First-principles data

- BeCo2Si [P4/mmm, tetragonal]: PBEsol+DMFT electronic specific heat coefficient 5.452 mJ/(mol K²)
- IrSe2F [C2/m, monoclinic]: DFT-r2SCAN heat capacity at constant volume (50 K) 22.0 J/(mol K), heat capacity at constant volume (100 K) 53.6 J/(mol K), heat capacity at constant volume (200 K) 82.0 J/(mol K), heat capacity at constant volume (298 K) 90.8 J/(mol K), heat capacity at constant volume (600 K) 97.6 J/(mol K), heat capacity at constant volume (1000 K) 98.8 J/(mol K)
- B2 CoGa [Pm-3m, cubic], at p = 9 GPa: PET-OMAD-S (machine-learned potential) average linear thermal expansion coefficient at 300 K 10.54 ×10⁻⁶ K⁻¹, Gruneisen gamma at 300 K 2.059, Cp(300 K) 46.54 J/(mol K), entropy (298.15 K) 54.08 J/(mol K)
- gamma′-tetracobalt nitride (Co4N), -3% (111) biaxial strain: PBEsol+DMFT electronic specific heat coefficient 114.40 mJ/(mol K²)
- doubly substituted Ni3Sn2 (Ni → Pd at 5 of 12 Ni sites, Sn → Al at 2 of 8 Sn sites): DFT-r2SCAN (remark: it fails the test of stability) volume change on formation from the elements -9.31 %, heat of formation (ΔH_form) -0.432 eV/atom, energy with respect to the most stable combination of other phases 0.055 eV/atom
- VPt9Al2 [P4/mmm, tetragonal]: DFT-r2SCAN energy above the ground-state hull 0.0 meV/atom, cohesive energy (E_coh) 5.92 eV/atom, N(EF) 0.62 per eV per atom, γ_bare 17.6 mJ/(mol K²), volumetric mass density 17.48 g/cm3, DFT+SOC formation energy -0.651 eV/atom
- CaRhGa3 [I4mm]: DFT-r2SCAN energy above the ground-state hull 76 meV/atom, cohesive energy (E_coh) 3.80 eV/atom, N(EF) 0.51 per eV per atom, γ_bare 6.05 mJ/(mol K²), volumetric mass density 6.14 g/cm3
- Ce2WN4 [I4/mmm]: DFT-r2SCAN energy above the ground-state hull 2 meV/atom, cohesive energy (E_coh) 6.37 eV/atom, N(EF) 0.54 per eV per atom, γ_bare 8.96 mJ/(mol K²), volumetric mass density 9.01 g/cm3, DFT+SOC formation energy -1.359 eV/atom
- ZrCo6P4 [P-6m2, hexagonal]: PBEsol+DMFT electronic specific heat coefficient 24.88 mJ/(mol K²)
- ordered La3SiTe1.5S0.5 [C2/m, monoclinic]: r2SCAN+rVV10 energy above the ground-state hull 19 meV/atom, cohesive energy (E_coh) 5.45 eV/atom, N(EF) 0.39 per eV per atom, γ_bare 5.52 mJ/(mol K²), volumetric mass density 5.77 g/cm3, DFT+SOC formation energy -1.647 eV/atom
- Na2CaBiF8 [Pmmm, orthorhombic]: DFT-r2SCAN energy above the ground-state hull 77 meV/atom, cohesive energy (E_coh) 4.10 eV/atom, N(EF) 0.21 per eV per atom, γ_bare 5.9 mJ/(mol K²), volumetric mass density 4.59 g/cm3, DFT+SOC formation energy -2.918 eV/atom
- Mn5O8 [C2/m, monoclinic]: harmonic phonons (r2SCAN, with PBEsol+U's Born charges) lattice vibrational entropy (r2SCAN, T = 298 K) 205 J/(mol K), harmonic phonon specific heat Cph at 298 K using the r2SCAN functional 237 J/(mol K), highest Γ-point phonon frequency without LO-TO splitting (r2SCAN) 688 cm^-1, largest-magnitude imaginary frequency in the r2SCAN phonon spectrum (shown as negative, 0 if none) 0 cm^-1, softest optical mode frequency at the Γ point (r2SCAN, negative for an unstable mode) 175 cm^-1, r²SCAN mean phonon frequency 396 cm^-1
- Y4CoRu [C2/c, monoclinic]: DFT-r2SCAN energy above the ground-state hull 72 meV/atom, cohesive energy (E_coh) 4.75 eV/atom, N(EF) 0.72 per eV per atom, γ_bare 10.20 mJ/(mol K²), volumetric mass density 5.78 g/cm3
- Co3Al [I4/mmm, tetragonal]: PBEsol+DMFT electronic specific heat coefficient 115.64 mJ/(mol K²)
- NiSi2P3 [Cm, monoclinic], Imm2 ordering: PBEsol+DMFT electronic specific heat coefficient 3.936 mJ/(mol K²)
- Ag14ZnGe [Amm2, orthorhombic]: DFT-r2SCAN energy above the ground-state hull 42 meV/atom, cohesive energy (E_coh) 2.81 eV/atom, N(EF) 0.30 per eV per atom, γ_bare 11.2 mJ/(mol K²), volumetric mass density 9.99 g/cm3
- Sc2Ag2Zn15 [R-3m, rhombohedral]: DFT-r2SCAN energy above the ground-state hull 4 meV/atom, cohesive energy (E_coh) 2.09 eV/atom, N(EF) 0.36 per eV per atom, γ_bare 16.0 mJ/(mol K²), volumetric mass density 7.37 g/cm3
- PdInTiTe3 [P21/m]: r2SCAN+rVV10 energy above the ground-state hull 104 meV/atom, cohesive energy (E_coh) 3.81 eV/atom, N(EF) 0.41 per eV per atom, γ_bare 5.76 mJ/(mol K²), volumetric mass density 7.04 g/cm3, DFT+SOC formation energy -0.549 eV/atom
- VCrZn4 [F-43m, cubic]: DFT-r2SCAN energy above the ground-state hull 16 meV/atom, cohesive energy (E_coh) 2.44 eV/atom, N(EF) 0.47 per eV per atom, γ_bare 6.60 mJ/(mol K²), volumetric mass density 7.13 g/cm3
- UVSe3 [Pnma, orthorhombic]: DFT-r2SCAN vib. entropy (50 K) 25.0 J/(mol K), vib. entropy (100 K) 71.5 J/(mol K), vib. entropy (200 K) 142.5 J/(mol K), vib. entropy (298 K) 189.5 J/(mol K), vib. entropy (600 K) 274.5 J/(mol K), vib. entropy (1000 K) 337.5 J/(mol K)
- OsPS [P21/c]: DFT-r2SCAN heat capacity at constant volume (50 K) 6.6 J/(mol K), heat capacity at constant volume (100 K) 23.7 J/(mol K), heat capacity at constant volume (200 K) 50.1 J/(mol K), heat capacity at constant volume (298 K) 61.5 J/(mol K), heat capacity at constant volume (600 K) 71.1 J/(mol K), heat capacity at constant volume (1000 K) 73.5 J/(mol K)
- RbCd(CO3)F [P-6c2]: DFT-r2SCAN heat capacity at constant volume (50 K) 42.7 J/(mol K), heat capacity at constant volume (100 K) 81.2 J/(mol K), heat capacity at constant volume (200 K) 112.7 J/(mol K), heat capacity at constant volume (298 K) 128.1 J/(mol K), heat capacity at constant volume (600 K) 153.3 J/(mol K), heat capacity at constant volume (1000 K) 165.2 J/(mol K)
- Na6(SO4)2ClF [Fm-3m]: DFT-r2SCAN vib. entropy (50 K) 29 J/(mol K), vib. entropy (100 K) 117 J/(mol K), vib. entropy (200 K) 281 J/(mol K), vib. entropy (298 K) 405 J/(mol K), vib. entropy (600 K) 666 J/(mol K), vib. entropy (1000 K) 880 J/(mol K)
- Cs3GdSb2O6 [P-3m1, trigonal]: DFT-r2SCAN vib. entropy (50 K) 58 J/(mol K), vib. entropy (100 K) 150 J/(mol K), vib. entropy (200 K) 290 J/(mol K), vib. entropy (298 K) 389 J/(mol K), vib. entropy (600 K) 582 J/(mol K), vib. entropy (1000 K) 731 J/(mol K)
- RbSc13Ti6S32 [P2/m]: r2SCAN+rVV10, harmonic ratio of the frequencies just above and just below the lowest phonon gap in r2SCAN (1 for a gapless spectrum) 1, zero-point vibrational energy (ZPVE) from the r2SCAN meta-GGA 43.0 meV/atom, lattice vibrational entropy (r2SCAN, T = 298 K) 1362 J/(mol K)
- NH4AlF4 (ammonium tetrafluoroaluminate) [P42/mbc, tetragonal]: r2SCAN+rVV10 heat capacity at constant volume (50 K) 17 J/(mol K), heat capacity at constant volume (100 K) 53 J/(mol K), heat capacity at constant volume (200 K) 107 J/(mol K), heat capacity at constant volume (298 K) 137 J/(mol K), heat capacity at constant volume (600 K) 178 J/(mol K), heat capacity at constant volume (1000 K) 204 J/(mol K)
- CoIr5 [C2/m, monoclinic]: DFT-r2SCAN energy above the ground-state hull 16 meV/atom, cohesive energy (E_coh) 6.71 eV/atom, N(EF) 0.89 per eV per atom, γ_bare 12.54 mJ/(mol K²), volumetric mass density 20.5 g/cm3, DFT+SOC formation energy 0.008 eV/atom
- MgZr2Ga2 [P4/mbm, tetragonal]: DFT-r2SCAN energy above the ground-state hull 8 meV/atom, cohesive energy (E_coh) 4.33 eV/atom, N(EF) 0.32 per eV per atom, γ_bare 3.75 mJ/(mol K²), volumetric mass density 5.96 g/cm3
- Ni2Te3O8 [C2/c, monoclinic]: r2SCAN+U heat capacity at constant volume (50 K) 46 J/(mol K), heat capacity at constant volume (100 K) 113 J/(mol K), heat capacity at constant volume (200 K) 204 J/(mol K), heat capacity at constant volume (298 K) 252 J/(mol K), heat capacity at constant volume (600 K) 302 J/(mol K), heat capacity at constant volume (1000 K) 316 J/(mol K)
- HfCo4As2 [P42/mnm, tetragonal]: PBEsol+DMFT electronic specific heat coefficient 37.163 mJ/(mol K²)
- Y3ZnIn3 [C2/m, monoclinic]: DFT-r2SCAN energy above the ground-state hull 27 meV/atom, cohesive energy (E_coh) 3.59 eV/atom, N(EF) 0.47 per eV per atom, γ_bare 7.77 mJ/(mol K²), volumetric mass density 6.23 g/cm3
- FeNiAl2 [P4/mmm, tetragonal]: PBEsol+DMFT electronic specific heat coefficient 6.060 mJ/(mol K²)